Simulation summary

Formula; Space group; Functional; Remark; Result
chalcopyrite CuAlTe2; -; PET-OMAD-S (machine-learned potential); -; conventional cell volume (Z = 4) 431.6 Å³
NaSmP2S6; No. 14; DFT-r2SCAN; -; "conventional cell volume 891.6 Å³; number of atoms in the cell 40; volume per atom 22.29 Å³"
Co2Pt2Ni3; R3m; MACE-MPA-0 (machine-learned potential); -; conventional cell volume (hexagonal axes, Z = 3) 267.0 Å³
V6GaRh; No. 200; DFT-r2SCAN; -; "conventional cell volume (8 atoms) 107.3 Å³; volume per atom 13.41 Å³"
Pb3Zn2S2Te3; No. 44; DFT-PBEsol; -; "conventional cell volume 659.7 Å³; number of atoms in the cell 20"
trirutile CoSb2O6; -; PBE+U; -; "conventional cell volume 211.9 Å³; number of atoms in the cell 18"
Ge2STeSe2; No. 8; HSE06+D3(BJ); -; "conventional cell volume 341.4 Å³; number of formula units Z 2"
TaV2; No. 63; r2SCAN+SOC; -; "conventional cell volume 178.7 Å³; number of formula units Z 4"
ordered RuSi0.5Ge1.5; No. 156; DFT-PBEsol; -; "conventional cell volume 98.93 Å³; number of atoms in the cell 6"
CuPd2F11; Ibam; r2SCAN+rVV10; -; conventional cell volume (Z = 4) 836.6 Å³
monoclinic Cu2GeS3; -; DFT-PBE; -; "conventional cell volume (Z = 4) 454.1 Å³; volume per atom 18.92 Å³"
Ga2AlBP4; No. 160; AM05; -; "conventional cell volume (hexagonal axes) 432.9 Å³; number of formula units Z 3; volume per atom 18.04 Å³"
CaBi2; No. 63; optB88-vdW; -; "conventional cell volume 380.0 Å³; number of atoms in the cell 12; volume per atom 31.66 Å³"
AgScO2; No. 141; DFT-PBEsol; -; "conventional cell volume 196.5 Å³; number of atoms in the cell 16; volume per atom 12.28 Å³"
olivine-type LiLuSiO4; -; r2SCANh; -; "conventional cell volume (28 atoms) 322.3 Å³; volume per atom 11.51 Å³"
Al2TeO6; No. 162; DFT (LDA); -; conventional cell volume (Z = 1) 81.67 Å³
δ-YH2; Fm-3m; DFT-PBEsol; doubtful; "conventional cell volume 136.8 Å³; number of atoms in the cell 12; volume per atom 11.40 Å³"
MoSeS; No. 6; CHGNet 0.3.0+D3(BJ) (machine-learned potential); -; conventional cell volume (6 atoms) 110.7 Å³
NaMnVO4; No. 63; r2SCAN+U; -; "conventional cell volume 348.6 Å³; number of formula units Z 4; volume per atom 12.45 Å³"
TiV2Mo9; Immm; PET-MAD-S 1.6 (machine-learned potential); -; "conventional cell volume (24 atoms) 366.1 Å³; volume per atom 15.25 Å³"
TiAl2; I4/mmm; DFT-PBEsol; -; "conventional cell volume 95.30 Å³; number of formula units Z 2"
MnPtRh2Se6; No. 148; r2SCAN+rVV10; -; conventional cell volume (hexagonal axes, Z = 3) 603.6 Å³
ordered Al0.5Ga0.5AsO4; No. 119; DFT-PBEsol; -; conventional cell volume (24 atoms) 243.6 Å³
RbGe3AsS5; No. 1; r2SCAN+rVV10; -; conventional cell volume (20 atoms) 503.6 Å³
VPd3; No. 221; SevenNet-0 (machine-learned potential); not the ground state; "conventional cell volume 59.46 Å³; number of atoms in the cell 4; volume per atom 14.87 Å³"
PdSe; No. 194; DFT-PBEsol; -; "conventional cell volume 71.33 Å³; number of formula units Z 2"
YNbO4; No. 13; DFT-PBEsol; -; "conventional cell volume 144.3 Å³; number of atoms in the cell 12"
KSnH; No. 11; PBEsol+SOC; -; conventional cell volume (Z = 2) 159.4 Å³
As2Se3; No. 164; rVV10; -; conventional cell volume (5 atoms) 123.2 Å³
Na2BaGeSb2(PO4)6; C2/m; DFT-r2SCAN; -; "conventional cell volume (Z = 2) 950.4 Å³; volume per atom 13.20 Å³"
KYO2; No. 166; MACE-MPA-0 (machine-learned potential); -; conventional cell volume (hexagonal axes, 12 atoms) 199.6 Å³
BaLaFe2O6; No. 123; r2SCAN+U; -; "conventional cell volume (Z = 1) 122.0 Å³; volume per atom 12.20 Å³"